First-principles data

monoclinic Ru-Pt-Rh-Ni compound RuPtRh₂Ni₂ (C2/m) / SevenNet-0 (machine-learned potential) / cell volume (Z = 2) 159.8 Å³
RuOsAu3Al3 (P4mm) / PBEsol / cell volume (8 atoms) 118.2 Å³ / volume per atom 14.78 Å³
monoclinic SeS (C2) / r2SCAN+rVV10 / unit cell volume (Z = 4) 217.0 Å³
YGaF6 (Fm-3m) / PET-MAD-S 1.6+D3(BJ) (machine-learned potential) / volume of the conventional unit cell (Z = 4) 532.8 Å³
cubic Ga₄N₃P (P4̄3m) / PET-OMAD-S (machine-learned potential) / volume of the unit cell (8 atoms) 106.7 Å³
ErPtSn (P-62m) / r²SCAN / cell volume V (9 atoms) 190.3 Å³
indium phosphide InP / GFN1-xTB (tight binding) / unit cell volume (8 atoms) 213.3 Å³
trigonal La₃Sb₂S (P3̄m1) / r2SCAN+rVV10 / unit-cell volume (Z = 1) 189.3 Å³
orthorhombic LiOH (Ama2) / r2SCAN+rVV10 / volume of the unit cell (12 atoms) 90.84 Å³ / volume per atom 7.570 Å³
orthorhombic cobalt niobium telluride CoNb₄Te₄ (Pbam) / r2SCAN+rVV10 / volume of the conventional unit cell (Z = 4) 935.6 Å³
PdAu3Sn6 (P3m1) / MACE-MPA-0 (machine-learned potential) / volume of the conventional unit cell (Z = 1) 244.9 Å³ / volume per atom 24.49 Å³
δ′-Ti₂N / PBEsol / unit-cell volume 148.1 Å³ / number of atoms in the cell 12 / volume per atom 12.34 Å³
hexagonal ordered Ta₀.₅Nb₀.₅Ir₃ (P6̄m2) / PBEsol / volume of the conventional unit cell (8 atoms) 117.2 Å³ / volume per atom 14.64 Å³
Cs2PdTe2 (Pbam) / MACE-MPA-0 (machine-learned potential) / unit-cell volume 396.4 Å³ / number of atoms in the cell 10
cubic tin germanide Sn₃Ge₅ (P4̄3m) / SevenNet-l3i5 (machine-learned potential) / volume of the unit cell 221.1 Å³ / number of formula units Z 1
tetragonal V-Al compound V₃Al (P4/mmm) / MACE-MPA-0 (machine-learned potential) / unit cell volume 55.10 Å³ / number of atoms in the cell 4
tetragonal tungsten vanadium oxide WVO₄ (I4̄m2) / PET-OMat-S (machine-learned potential) / conventional cell volume 152.9 Å³ / number of formula units Z 2
tetragonal ordered Rb₀.₅K₀.₅PbSb (P4mm) / r²SCAN / unit cell volume (6 atoms) 241.2 Å³
hexagonal potassium cobalt chloride KCoCl₃ (P6₃/mmc) / HSE06 / unit cell volume (10 atoms) 254.4 Å³
TiMoN2 (P-6) / PBEsol / unit-cell volume 123.0 Å³ / number of atoms in the cell 12
rhombohedral Bi₂Se₂Te (R3m) / r2SCAN+D4 / volume of the unit cell (hexagonal axes, 15 atoms) 466.8 Å³
orthorhombic silver scandium hafnium selenide AgScHfSe₄ (Imma) / HSE06 / conventional cell volume (Z = 4) 707.3 Å³
monoclinic Ba-Zn-Bi compound Ba₄Zn₅Bi (C2/m) / HSE06 / volume of the conventional unit cell (20 atoms) 636.5 Å³ / volume per atom 31.82 Å³
hexagonal HeLiBr (P6₃mc) / r2SCAN+rVV10 / unit cell volume 109.7 Å³ / number of formula units Z 2 / volume per atom 18.28 Å³
monoclinic neptunium silicide NpSi₂ (C2/c) / PET-OMat-S (machine-learned potential) / unit cell volume (12 atoms) 216.9 Å³ / volume per atom 18.07 Å³
cubic Ti-Ru-Cu compound Ti₂RuCu (Fm3̄m) / BEEF-vdW / volume of the unit cell 235.6 Å³ / number of atoms in the cell 16
orthorhombic GaLaBa₂Te₃Se₂ (Ima2) / r²SCAN / cell volume V 1191 Å³ / number of formula units Z 4
Ag6InSb (I4/mmm) / HISS / unit cell volume (Z = 2) 312.0 Å³ / volume per atom 19.50 Å³
IrCu (P-6m2) / PET-OMAD-S (machine-learned potential) / cell volume 25.93 Å³ / number of formula units Z 1
tetragonal manganese iron iridium hydride Mn₄FeIr₃H (P4/mmm) / r²SCAN / unit cell volume 109.0 Å³ / number of formula units Z 1 / volume per atom 12.11 Å³
orthorhombic europium molybdenum carbide EuMoC₄ (Pbam) / PBE+U / volume of the conventional unit cell 292.1 Å³ / number of formula units Z 4
cubic Fe-Co compound FeCo₃ (Pm3̄m) / PET-OMat-S (machine-learned potential) / cell volume V (4 atoms) 44.24 Å³